Computed values

compound & symmetry & functional & phonon energy ħω below which 50% of the resistivity ρ(77 K) arises [meV] \\
\hline
Cu4Si & I4/m & r2SCAN & 15 \\
Ca-Ga compound CaGa$_4$ & C2/m & r2SCAN & 8.3 \\